First-principles data

Q: What does r2SCAN+rVV10 give for BaSi2As2 (P42mc)?
A: The rigidity modulus is 39 GPa and the elastic modulus is 95 GPa.

Task: estimate the r2SCAN meta-GGA result for MgB2O4 (magnesium metaborate) (No. 7).
Answer: rigidity modulus 102 GPa and elastic modulus 255 GPa

Task: estimate the r2SCAN meta-GGA result for Y2Au2In (P4/mbm).
Answer: rigidity modulus 34.5 GPa and elastic modulus 92 GPa

Task: estimate the r2SCAN meta-GGA result for CsCl-type YIn.
Answer: rigidity modulus 23 GPa and elastic modulus 61 GPa

Q: What does r2SCAN+rVV10 give for BaLaCuTe3 (No. 63)?
A: The rigidity modulus is 13 GPa and the elastic modulus is 35 GPa.

Q: What does r2SCAN meta-GGA give for YPd6Tl (No. 225)?
A: The rigidity modulus is 44 GPa and the elastic modulus is 121 GPa.

Task: estimate the GGA-PBE result for Pd2O3 (palladium sesquioxide) (No. 65).
Answer: rigidity modulus 48 GPa and elastic modulus 131 GPa

Task: estimate the r2SCAN meta-GGA result for ReOs6 (No. 62).
Answer: rigidity modulus 274 GPa and elastic modulus 678 GPa

Q: What does GGA-PBE give for Cr3VN4 (No. 187)?
A: The rigidity modulus is 242 GPa and the elastic modulus is 589 GPa.

Task: estimate the r2SCAN+rVV10 result for Rb2Ti2O5 (rubidium dititanate) (No. 12).
Answer: rigidity modulus 35 GPa and elastic modulus 90 GPa

Q: What does r2SCAN meta-GGA give for Sm2VO4(PO4) (No. 7)?
A: The rigidity modulus is 56 GPa and the elastic modulus is 145 GPa.

Q: What does r2SCAN meta-GGA give for EuCo2P2 (No. 139)?
A: The rigidity modulus is 49 GPa.

Task: estimate the r2SCAN meta-GGA result for ScAuGe (No. 187).
Answer: rigidity modulus 58 GPa and elastic modulus 148 GPa

Q: What does r2SCAN+rVV10 give for Li4EuSb2 (No. 166)?
A: The rigidity modulus is 29.2 GPa and the elastic modulus is 68 GPa.

Q: What does r2SCAN meta-GGA give for NaSiH3 (sodium silanide) (No. 62)?
A: The rigidity modulus is 10 GPa and the elastic modulus is 24 GPa.

Q: What does r2SCAN meta-GGA give for GdZrNbB6 (No. 194)?
A: The rigidity modulus is 208 GPa and the elastic modulus is 477 GPa.

Q: What does r2SCAN meta-GGA give for Li2CaSiO4 (lithium calcium silicate) (No. 121)?
A: The rigidity modulus is 60.2 GPa and the elastic modulus is 151 GPa.

Task: estimate the GGA-PBE result for Zn2CoO4 (No. 74).
Answer: rigidity modulus 62 GPa and elastic modulus 165 GPa

Q: What does r2SCAN+rVV10 give for K2HgSnTe4 (No. 121)?
A: The rigidity modulus is 13 GPa.

Task: estimate the r2SCAN meta-GGA result for LiPd4Cd3 (No. 123) (spin-paired calculation).
Answer: rigidity modulus 39 GPa and elastic modulus 104 GPa

Q: What does r2SCAN+rVV10 give for CaPtO2(OH)2 (Fdd2) (no spin)?
A: The rigidity modulus is 51 GPa and the elastic modulus is 136 GPa.

Task: estimate the r2SCAN+rVV10 result for SnPO4 (No. 5).
Answer: rigidity modulus 30 GPa and elastic modulus 72 GPa

Task: estimate the r2SCAN meta-GGA result for Ta4GaC3 (No. 194) (spin-paired calculation).
Answer: rigidity modulus 155 GPa and elastic modulus 387 GPa

Task: estimate the r2SCAN meta-GGA result for TiCo2Ni (No. 63).
Answer: rigidity modulus 70 GPa and elastic modulus 187 GPa